formula	space group	theory	result
ordered SrMg0.5Zn2.5	Cmcm, #63	DFT-r2SCAN	interband ε2 (3 eV) 7.4; interband ε2 (5 eV) 3.1
Ca1 Cd2 In1	Cmcm, #63	DFT-r2SCAN	interband ε2 (0.5 eV) 37; interband ε2 (0.75 eV) 20; interband ε2 (1 eV) 23; interband ε2 (1.25 eV) 23; interband ε2 (1.5 eV) 30; interband ε2 (2 eV) 32